Simulation summary

CaYbNi₄Ge₂ (P6̄m2) was studied in r2SCAN, where its real part of the relative permittivity at 633 nm equals -4.2 and its imaginary part of the dielectric function at 633 nm equals 9.7.